Simulation summary

HfZr3S6Se2 [R-3m] was studied in r2SCANh, where its computed smallest direct gap equals 1.018 eV. Within DFT (r2SCAN), VNi6Ir [Amm2] is found to have a sizes of spin moments (with spin-orbit coupling, V) of 0.44 μB, a sizes of spin moments (with spin-orbit coupling, Ir) of 0.30 μB and a net spin moment (with spin-orbit coupling) of 3.00 μB per formula unit. Na2Cu(CO3)2·3H2O [P2_1/c] was studied in hybrid DFT (HSE06), where its computed least direct gap equals 4.27 eV. tetradymite-type Bi2Te2Se [R-3m] (-3% uniaxial strain along [1-100]) was studied in PET-OMat-S+D3(BJ) (machine-learned potential), where its volume equals 31.5 Å³ per atom. An As-on-Si substitution (As(Si)) in quartz (SiO2) [P3_221] was studied in DD-RSH-CAM, where its transition level above valence band (+1/0) equals 6.81 eV, its transition level below conduction band (+1/0) equals 4.13 eV, its transition level above valence band (0/-1) equals 6.85 eV and its transition level below conduction band (0/-1) equals 4.09 eV. ordered Hf0.5Zr0.5SiO4 [I-4m2] (at 600 K) was studied in DFT (r2SCAN), where its frequency below which heat is carried (50%) equals 89 cm-1 and its frequency below which heat is carried (90%) equals 334 cm-1. Ni3(SeO3)3·H2O [P-1] was studied in r2SCAN+U, where its elastic constant (C44) equals 28.3 GPa, its elastic constant (C55) equals 34.5 GPa, its elastic constant (C66) equals 29.7 GPa, its elastic constant (C14) equals -1.2 GPa, its elastic constant (C15) equals 1.7 GPa and its elastic constant (C16) equals -4.6 GPa. CuMg2As2O8 [P-1] was studied in DFT (r2SCAN), where its magnetic moment equals 0.00 μB per atom. Ni3Co4 [R-3m] was studied in r2SCAN+rVV10, from the optical spectrum, where its plasma energy of the free electrons equals 7.15 eV. The (10-10) surface of YScN2 [R-3m] (6.7 Å film) was studied in DFT (r2SCAN) (remark: doubtful), where its work function equals 3.24 eV. MgAl2(AsO4)2(OH)2·8H2O [P-1] was studied in DFT (r2SCAN), where its energy above hull equals 0.0 meV/atom, its cohesive energy equals 4.13 eV/atom and its density equals 2.55 g/cm³. Experiment gives it a density of 2.46 g/cm³ (maghrebite, triclinic, X-ray density from cell). Zn5MgS3Se3 [P3m1] was studied in DFT (r2SCAN), where its lowest optical phonon at the zone centre (negative if imaginary) equals 32.90 cm⁻¹. Within DFT (r2SCAN), AgLa2As2O [C2/m] is found to have a volume of 22.5 Å³ per atom. Within DFT (r2SCAN), Na3POSe3 [Cmc2_1] is found to have a mean Bader basin volume (Na) of 9.8 Å³, a mean Bader basin volume (P) of 11.3 Å³, a mean Bader basin volume (O) of 18.6 Å³ and a mean Bader basin volume (Se) of 40.8 Å³. MoCrBiNaO8 [I-4] was studied in DFT (r2SCAN), where its mean Bader basin volume (Na) equals 8.3 Å³, its mean Bader basin volume (Bi) equals 16.4 Å³, its mean Bader basin volume (Cr) equals 6.7 Å³, its mean Bader basin volume (Mo) equals 9.9 Å³ and its mean Bader basin volume (O) equals 14.2 Å³. Within DFT (r2SCAN), Al5CuIrBa [Imm2] is found to have a resistivity rise at 300 K of 0.37 % per K, a resistivity at 77 K of 2.8 μΩ cm, a resistivity of 8nm wire along best of three axes at 300 K of 25 μΩ cm, a current weighted mean free path at 300 K of 12 nm, a Drude lifetime at 300 K of 14 fs and an electronic thermal conductivity by Wiedemann Franz at 300 K of 39 W/(m K). Within DFT (r2SCAN), SnPd6Mo [P4/mmm] is found to have a unscreened plasma energy of free electrons of 3.59 eV, a least unscreened plasma energy over polarisations of 3.41 eV, a plasmonic quality −ε1/ε2 at 633 nm of 0.04, a sunlight absorbed by an opaque piece of 36 %, a daylight through a 10 nm film of 13 % and a width of hyperbolic range of 0.00 eV. RhW2Ta3 [P4/mmm] was studied in DFT (r2SCAN), where its interband ε2 (3 eV) equals 15 and its interband ε2 (5 eV) equals 17. Within hybrid DFT (HSE06), a S-on-As substitution (S(As)) in CuAu-I ordered In0.5Ga0.5As (an ordered alloy) is found to have a net spin moment (charge +1) of 0 μB. Within DFT (r2SCAN), Y3Zn2Ge4 [C2/m] is found to have an interband ε2 (3 eV) of 18 and an interband ε2 (5 eV) of 9.2. Within DFT (r2SCAN), Sc8C3O4N [R-3m] is found to have a formation energy of -2.31 eV per atom. Rb3KU2Se6 [C2/m] was studied in r2SCAN+rVV10 shifted to the HSE06 gap, where its computed onset above band gap equals 0.10 eV, its onset of direct absorption at 10 per μm equals 3.35 eV, its direct absorption at 589 nm equals 0.00 per μm and its efficiency of an ideal solar cell 0.5 μm thick by direct absorption equals 8.4 %. Zr0.57Ta0.43O2.21 glass was studied in r2SCAN+rVV10 (remark: a learned potential made the glass; this method failed its lab check; its conductivities tend to be low), where its Allen-Feldman thermal conductivity at 300 K equals 0.861 W/(m K) and its thermal diffusivity at 300 K equals 0.356 mm²/s. Within r2SCAN+rVV10, AlK3Sb2 [Ibam] is found to have a field gradient Vzz (Al) of -0.164 ×10²¹ V/m², a field gradient's asymmetry (Al) of 0.06, a quadrupole coupling size (Al) of 0.580 MHz, a highest NQR line (Al) of 0.174 MHz, a field gradient Vzz (Sb) of -17.0 ×10²¹ V/m² and a field gradient's asymmetry (Sb) of 0.26.